Calculated properties

crystal	symmetry	method	unit-cell volume [Å³]	number of formula units Z	volume per atom [Å³]
monoclinic Li2Zn2AsP	Cm	SevenNet-l3i5 (machine-learned potential)	387.6	4	16.15